Q: What does r²SCAN+U+rVV10 give for Mn3In2Br8 (space group C2/m, #12)?
A: The avg. Bader vol. (Mn) is 12.3 Å^3, the avg. Bader vol. (In) is 32.7 Å^3 and the avg. Bader vol. (Br) is 36.4 Å^3.

Task: estimate the r²SCAN+rVV10 result for Rb2HgBe2Br6 (space group P-1, #2).
Answer: avg. Bader vol. (Rb) 29.0 Å^3, avg. Bader vol. (Hg) 43.2 Å^3, avg. Bader vol. (Be) 2.1 Å^3 and avg. Bader vol. (Br) 39.9 Å^3

Q: What does r2SCAN give for Ta2CAs (space group R3m)?
A: The avg. Bader vol. (Ta) is 12.7 Å^3, the avg. Bader vol. (C) is 11.6 Å^3 and the avg. Bader vol. (As) is 19.5 Å^3.

Q: What does r2SCAN give for Zr4NiPd (space group P4/mcc, #124)?
A: The avg. Bader vol. (Zr) is 18.7 Å^3, the avg. Bader vol. (Ni) is 18.8 Å^3 and the avg. Bader vol. (Pd) is 21.9 Å^3.

Task: estimate the r2SCAN result for Zr5RuSb3 (space group P63/mcm).
Answer: avg. Bader vol. (Zr) 16.1 Å^3, avg. Bader vol. (Ru) 22.1 Å^3 and avg. Bader vol. (Sb) 29.8 Å^3

Task: estimate the r²SCAN+rVV10 result for Cs2CoVSe4 (space group Fddd, #70).
Answer: avg. Bader vol. (Cs) 38.3 Å^3, avg. Bader vol. (Co) 14.0 Å^3, avg. Bader vol. (V) 10.9 Å^3 and avg. Bader vol. (Se) 37.7 Å^3

Task: estimate the r²SCAN+rVV10 result for C16H19NO (space group P-1).
Answer: avg. Bader vol. (C) 9.7 Å^3, avg. Bader vol. (H) 6.5 Å^3, avg. Bader vol. (O) 18.4 Å^3 and avg. Bader vol. (N) 14.0 Å^3

Q: What does r2SCAN give for Ge12Si17P3 (space group P1, #1)?
A: The avg. Bader vol. (Ge) is 22.3 Å^3, the avg. Bader vol. (Si) is 19.0 Å^3 and the avg. Bader vol. (P) is 26.2 Å^3.

Task: estimate the r2SCAN result for Y2Ga2Ge (space group C2/m, #12).
Answer: avg. Bader vol. (Y) 17.2 Å^3, avg. Bader vol. (Ga) 24.5 Å^3 and avg. Bader vol. (Ge) 26.0 Å^3

Q: What does r2SCAN give for Y2Pd3Ge5 (space group Ibam, #72)?
A: The avg. Bader vol. (Y) is 16.2 Å^3, the avg. Bader vol. (Pd) is 20.0 Å^3 and the avg. Bader vol. (Ge) is 18.5 Å^3.

Q: What does r²SCAN+rVV10 give for Zn(IO3)(OH) (space group Cc, #9)?
A: The avg. Bader vol. (Zn) is 10.2 Å^3, the avg. Bader vol. (H) is 2.7 Å^3, the avg. Bader vol. (I) is 17.5 Å^3 and the avg. Bader vol. (O) is 16.3 Å^3.

Q: What does r2SCAN give for Ba3Ir4Sn4 (space group I-43m)?
A: The avg. Bader vol. (Ba) is 26.8 Å^3, the avg. Bader vol. (Ir) is 24.5 Å^3 and the avg. Bader vol. (Sn) is 25.5 Å^3.

Task: estimate the r2SCAN result for K2CAsPO7 (space group P21/m, #11).
Answer: avg. Bader vol. (K) 19.9 Å^3, avg. Bader vol. (C) 3.5 Å^3, avg. Bader vol. (As) 17.2 Å^3, avg. Bader vol. (P) 3.0 Å^3 and avg. Bader vol. (O) 17.0 Å^3

Q: What does r2SCAN give for HfMnGa2 (space group P4/mmm, #123)?
A: The avg. Bader vol. (Hf) is 14.9 Å^3, the avg. Bader vol. (Mn) is 14.5 Å^3 and the avg. Bader vol. (Ga) is 18.1 Å^3.

Task: estimate the r2SCAN result for KEuW2O8 (space group C2/c, #15).
Answer: avg. Bader vol. (K) 19.0 Å^3, avg. Bader vol. (Eu) 14.6 Å^3, avg. Bader vol. (W) 9.2 Å^3 and avg. Bader vol. (O) 13.8 Å^3

Q: What does r²SCAN+rVV10 give for MgNi2Bi4 (space group Cmcm, #63)?
A: The avg. Bader vol. (Mg) is 7.1 Å^3, the avg. Bader vol. (Ni) is 14.9 Å^3 and the avg. Bader vol. (Bi) is 32.7 Å^3.

Q: What does r2SCAN give for Y3MnNi8 (space group R3m)?
A: The avg. Bader vol. (Y) is 14.1 Å^3, the avg. Bader vol. (Mn) is 13.9 Å^3 and the avg. Bader vol. (Ni) is 14.5 Å^3.

Task: estimate the r2SCAN result for YMgPt (space group Pnma).
Answer: avg. Bader vol. (Y) 16.2 Å^3, avg. Bader vol. (Mg) 6.9 Å^3 and avg. Bader vol. (Pt) 40.5 Å^3

Task: estimate the r2SCAN result for SrNiAs (space group I41md, #109).
Answer: avg. Bader vol. (Sr) 18.1 Å^3, avg. Bader vol. (Ni) 18.4 Å^3 and avg. Bader vol. (As) 26.8 Å^3

Task: estimate the r2SCAN result for Sr3Ag4Al2 (space group C2/m, #12).
Answer: avg. Bader vol. (Sr) 20.7 Å^3, avg. Bader vol. (Ag) 33.0 Å^3 and avg. Bader vol. (Al) 20.1 Å^3

Task: estimate the r2SCAN result for La7IrPt4 (space group Cm, #8).
Answer: avg. Bader vol. (La) 25.3 Å^3, avg. Bader vol. (Ir) 33.8 Å^3 and avg. Bader vol. (Pt) 35.7 Å^3

Q: What does r2SCAN give for Mg2PdAl (space group P63/mmc, #194)?
A: The avg. Bader vol. (Mg) is 6.9 Å^3, the avg. Bader vol. (Pd) is 43.1 Å^3 and the avg. Bader vol. (Al) is 15.1 Å^3.

Q: What does r²SCAN+rVV10 give for MgZnSnSe4 (space group I-4)?
A: The avg. Bader vol. (Mg) is 6.9 Å^3, the avg. Bader vol. (Zn) is 14.8 Å^3, the avg. Bader vol. (Sn) is 21.1 Å^3 and the avg. Bader vol. (Se) is 35.4 Å^3.

Q: What does r²SCAN+U give for TlCu4F7 (space group Immm, #71)?
A: The avg. Bader vol. (Tl) is 27.9 Å^3, the avg. Bader vol. (Cu) is 10.2 Å^3 and the avg. Bader vol. (F) is 12.9 Å^3.

Task: estimate the r2SCAN result for HfTi4Ru (space group C2/m, #12).
Answer: avg. Bader vol. (Hf) 18.4 Å^3, avg. Bader vol. (Ti) 14.1 Å^3 and avg. Bader vol. (Ru) 27.5 Å^3

Q: What does r²SCAN+rVV10 give for Ba2SeF2 (space group I4/mmm, #139)?
A: The avg. Bader vol. (Ba) is 24.9 Å^3, the avg. Bader vol. (Se) is 40.5 Å^3 and the avg. Bader vol. (F) is 14.8 Å^3.

Task: estimate the r²SCAN+rVV10 result for Rb2PbHgI6 (space group P1, #1).
Answer: avg. Bader vol. (Rb) 31.4 Å^3, avg. Bader vol. (Pb) 27.9 Å^3, avg. Bader vol. (Hg) 27.6 Å^3 and avg. Bader vol. (I) 54.6 Å^3

Q: What does r2SCAN give for Ni14CuAs (space group Amm2, #38)?
A: The avg. Bader vol. (Ni) is 10.6 Å^3, the avg. Bader vol. (Cu) is 10.2 Å^3 and the avg. Bader vol. (As) is 13.8 Å^3.

Task: estimate the r2SCAN result for LaIrSi (space group P21/c).
Answer: avg. Bader vol. (La) 21.9 Å^3, avg. Bader vol. (Ir) 26.7 Å^3 and avg. Bader vol. (Si) 16.7 Å^3

Task: estimate the r2SCAN result for Ca2InGa3Al4 (space group P-4m2).
Answer: avg. Bader vol. (Ca) 15.2 Å^3, avg. Bader vol. (In) 29.6 Å^3, avg. Bader vol. (Ga) 30.6 Å^3 and avg. Bader vol. (Al) 14.7 Å^3

Q: What does r²SCAN+rVV10 give for RbZnInBr4 (space group P21/m, #11)?
A: The avg. Bader vol. (Rb) is 28.1 Å^3, the avg. Bader vol. (Zn) is 13.4 Å^3, the avg. Bader vol. (In) is 32.4 Å^3 and the avg. Bader vol. (Br) is 38.8 Å^3.

Task: estimate the r2SCAN result for Mg7Ga4 (space group P-6m2).
Answer: avg. Bader vol. (Mg) 7.6 Å^3 and avg. Bader vol. (Ga) 41.6 Å^3